At the hybrid DFT (HSE06) level, PbB2SnO6 [R-3] shows a unit-cell volume (hexagonal axes) of 365.3 Å³ and a number of formula units Z of 3.
According to PET-OMAD-S (machine-learned potential), rock-salt SnSe [Fm-3m] has a unit cell volume of 210.2 Å³ and a number of formula units Z of 4.
According to PBE+U, EuMo2Fe10 [Immm, no. 71] has a unit-cell volume (26 atoms) of 351.3 Å³.
At the PET-OMat-S (machine-learned potential) level, ScInAlGaN4 [P2/m, no. 10] shows a unit cell volume of 85.63 Å³, a number of atoms in the cell of 8 and a volume per atom of 10.70 Å³.